Simulation summary

formula; space group; method; result
LaAg2; Imma, #74; r2SCAN; "Drude plasma energy ħΩ_p 3.84 eV; root mean square (RMS) electron velocity on the Fermi surface 4.13 ×10⁵ m/s; λ × ρ0 15.2 ×10⁻¹⁶ Ω m²; smallest intraband plasma frequency 3.37 eV; highest plasma frequency ωp in any direction 4.30 eV; ρ0λ along the best axis 12.9 ×10⁻¹⁶ Ω m²"
Pb2HgSSe2; P3m1, #156; HISS+SOC; "calculated minimum direct energy gap 1.232 eV; harmonic mean of the directional hole effective masses 0.262 m₀"